Simulation summary

Q: What does DFT (PBEsol) give for Zn2SnO4 [I-42d]?
A: The cell volume V is 349.2 Å³ and the number of formula units Z is 4.

Task: estimate the DFT (r2SCAN) result for MgAl2SiO6 [C2/m].
Answer: cell volume V 741.6 Å³ and number of atoms in the cell 80

Q: What does r²SCAN+U give for Ba2Ni3F12 [R-3]?
A: The cell volume V (hexagonal axes) is 719.6 Å³ and the number of formula units Z is 3.

Q: What does DFT (r2SCAN) give for Y2FeNi [P4/mmm]?
A: The cell volume V is 79.85 Å³ and the number of formula units Z is 1.

Q: What does DFT (r2SCAN) give for Sc4Ir3Tl2 [I4/mmm]?
A: The cell volume V (Z = 2) is 350.5 Å³.

Task: estimate the DFT (r2SCAN) result for Y2RuPt3Al4 [P-4m2].
Answer: cell volume V 181.5 Å³, number of atoms in the cell 10 and volume per atom 18.15 Å³

Task: estimate the DFT (PBEsol) result for CuGa5Se8 [P-42m].
Answer: cell volume V 328.0 Å³ and number of atoms in the cell 14

Task: estimate the DFT (r2SCAN) result for Hf4WC2N3 [I4mm].
Answer: cell volume V 229.3 Å³, number of formula units Z 2 and volume per atom 11.46 Å³

Task: estimate the r²SCAN+U result for CuMg4O5 [Pnnm].
Answer: cell volume V (Z = 2) 187.4 Å³

Task: estimate the MACE-MPA-0 (machine-learned potential) result for TaVFe [P4/nbm].
Answer: cell volume V (24 atoms) 339.2 Å³ and volume per atom 14.13 Å³

Q: What does PET-OMat-S (machine-learned potential) give for Hf2Sn [P63/mmc]?
A: The cell volume V (Z = 2) is 130.1 Å³ and the volume per atom is 21.68 Å³.

Q: What does r²SCAN+rVV10 give for Ca3PbSnAs2Se2 [P-3m1]?
A: The cell volume V (18 atoms) is 479.3 Å³.

Q: What does r²SCAN+rVV10 give for FeSc2Te4 [P2/m]?
A: The cell volume V is 188.0 Å³ and the number of atoms in the cell is 7.

Task: estimate the DFT-LDA result for Bi2O2Se [I4/mmm].
Answer: cell volume V (10 atoms) 178.2 Å³ and volume per atom 17.82 Å³

Q: What does vdW-DF give for MgSc2Se [R-3m]?
A: The cell volume V (hexagonal axes) is 289.6 Å³ and the number of formula units Z is 3.

Task: estimate the DFT (PBEsol) result for SnC2O6 [C2].
Answer: cell volume V 177.9 Å³ and number of formula units Z 2

Task: estimate the optB86b-vdW result for SnO [Cmce].
Answer: cell volume V (Z = 8) 285.0 Å³

Q: What does DFT (r2SCAN) give for K4AuI2Cl [Imma]?
A: The cell volume V (Z = 4) is 1254 Å³.

Q: What does DFT (PBE) give for AlB2-type LuB2?
A: The cell volume V (3 atoms) is 33.52 Å³ and the volume per atom is 11.17 Å³.

Q: What does MACE-MPA-0 (machine-learned potential) give for Ni3Al4 [Cm]?
A: The cell volume V (14 atoms) is 182.8 Å³.

Q: What does PET-OMAD-S (machine-learned potential) give for Pt2GeSi [Pmn21]?
A: The cell volume V is 124.0 Å³ and the number of formula units Z is 2.

Task: estimate the DFT (r2SCAN) result for Hf2ZrTiO8 [C222].
Answer: cell volume V 320.8 Å³, number of formula units Z 2 and volume per atom 13.37 Å³

Task: estimate the MACE-MPA-0+D3(BJ) (machine-learned potential) result for In3GaTe2S2 [P3m1].
Answer: cell volume V 236.9 Å³, number of atoms in the cell 8 and volume per atom 29.61 Å³

Task: estimate the r²SCAN+rVV10 result for Au2HfTe3 [C2/m].
Answer: cell volume V 643.2 Å³ and number of formula units Z 4